Mg3In2O6 [R3m] by r2SCAN+rVV10 -> volume of the unit cell (hexagonal axes, Z = 3) 417.4 Å³
LiMnO(AsO4) [P-1] by r2SCAN+U -> volume of the unit cell 165.6 Å³, number of formula units Z 2
Cu4HfGeO8 [C2/m] by PBEsol -> volume of the unit cell (28 atoms) 300.6 Å³
As3 B4 N1 [Pmm2] by SOGGA -> volume of the unit cell 91.22 Å³, number of formula units Z 1
Bi2 Ge1 Se2 Te2 [R3m] by PBE+rVV10L -> volume of the unit cell (hexagonal axes, Z = 3) 627.7 Å³
2H-tungsten ditelluride [P63/mmc] by r2SCAN+rVV10 -> volume of the unit cell (Z = 2) 154.7 Å³
MoAu2 [C2/c] by SOGGA -> volume of the unit cell 192.4 Å³, number of formula units Z 4, volume per atom 16.04 Å³
Ca3 Ga1 La1 Sb4 [Pca21] by r2SCAN -> volume of the unit cell 2259 Å³, number of atoms in the cell 72, volume per atom 31.38 Å³
Lu2AgO3(OH) [P21/m] by r2SCAN -> volume of the unit cell 221.6 Å³, number of formula units Z 2
Ba1 Hf2 O6 Sr1 [Fm-3m] by PBEsol -> volume of the unit cell 565.4 Å³, number of formula units Z 4, volume per atom 14.14 Å³
Pb1 S5 Se1 Sn5 [P1] by r2SCAN (remark: doubtful: it relaxed to a cell whose proportions differ from the given one's by over 8%) -> volume of the unit cell 321.2 Å³, number of atoms in the cell 12
C1 Fe1 Ga1 Zr2 [P4/mmm] by PET-OMat-S (machine-learned potential) (remark: not the ground state) -> volume of the unit cell (5 atoms) 78.48 Å³, volume per atom 15.70 Å³